rhombohedral Hg3CrO2F6 (R-3m) / r²SCAN+U+rVV10 / Cr atomic magnetic moment μ(Cr): 1.73 μ_B / O atomic magnetic moment μ(O): -0.04 μ_B
cubic ZrO2 (110) with a cubic VFeSb (110) overlayer / r²SCAN+rVV10 / work of separation (WoS): 1.75 J m-2 / smallest cross-interface atomic separation: 1.86 Å / dipole potential step across the interface: 1.41 eV